DFT results

SrRuP [P4/nmm] by r2SCAN+rVV10 => conventional cell volume 144.2 Å³, number of atoms in the cell 6
Si4Ge3C [P-43m] by r2SCAN meta-GGA => conventional cell volume 145.2 Å³, number of atoms in the cell 8
In4PAs3 [Cm] by GGA-PBEsol => cell volume V 440.2 Å³, number of formula units Z 2
Rb2CaMgBi2 [Pccm] by r2SCAN+rVV10 => unit cell volume 463.0 Å³, number of atoms in the cell 12
RbTl2Br3 [Immm] by r2SCAN+rVV10 => cell volume 447.0 Å³, number of formula units Z 2
AcRu2Si2 [I4/mmm] by r2SCAN meta-GGA => unit cell volume 190.0 Å³, number of atoms in the cell 10
PbTiCO [P3m1] by optB88-vdW => unit cell volume 67.36 Å³, number of formula units Z 1
Tm2LuScO6 [R3] by r2SCAN meta-GGA => unit cell volume (hexagonal axes) 395.1 Å³, number of atoms in the cell 30